DFT results

1. AuRbF4 (I4/mcm): r2SCAN+rVV10 unit cell volume (Z = 4) 437.0 Å³, volume per atom 18.21 Å³
2. CoZn3Te5 (P21): r2SCAN+rVV10 unit cell volume (Z = 8) 1914 Å³
3. Lu2Sr2O5 (Cmcm): r2SCANh unit cell volume (Z = 4) 532.8 Å³
4. NbTi2N3 (Pmmm): r²SCAN unit cell volume 119.5 Å³, number of atoms in the cell 12, volume per atom 9.961 Å³
5. BiO2 (C2/c): r2SCAN+rVV10 unit cell volume 335.8 Å³, number of atoms in the cell 24, volume per atom 13.99 Å³
6. SC16 GaAs: PBEsol unit cell volume 332.7 Å³, number of atoms in the cell 16
7. CsCl-type AlRu: LDA unit cell volume (Z = 1) 25.83 Å³
8. Sr11Ge4N6 (P4/nbm): r²SCAN unit cell volume 992.9 Å³, number of formula units Z 2, volume per atom 23.64 Å³